First-principles data

When C6H8N2O2 (P21/c, monoclinic) is calculated with rVV10, the volume of the conventional unit cell (Z = 2) is 305.3 Å³.
When NaCl-type LuS is calculated with r²SCAN, the cell volume is 154.0 Å³, the number of atoms in the cell is 8 and the volume per atom is 19.25 Å³.
When V2Cu (Immm, orthorhombic) is calculated with r²SCAN, the volume of the conventional unit cell (6 atoms) is 79.08 Å³.
We ran MACE-MPA-0 (machine-learned potential) on BaBiPO6 (P312) and found that its volume of the conventional unit cell is 138.3 Å³, its number of formula units Z is 1 and its volume per atom is 15.37 Å³.
When TaNiCo2Cu2 (Imm2, orthorhombic) is calculated with TM, the volume of the conventional unit cell (Z = 2) is 142.4 Å³.
When LiSn4Se5 (I4/m) is calculated with r²SCAN, the conventional cell volume is 508.6 Å³, the number of atoms in the cell is 20 and the volume per atom is 25.43 Å³.
We ran r²SCAN+D3(BJ)-ATM on YLuVAsO8 (I-4m2, tetragonal) and found that its cell volume (Z = 2) is 308.6 Å³.
When MgNi7Ge4O16 (R-3m) is calculated with HSE06, the unit cell volume (hexagonal axes, Z = 3) is 836.6 Å³.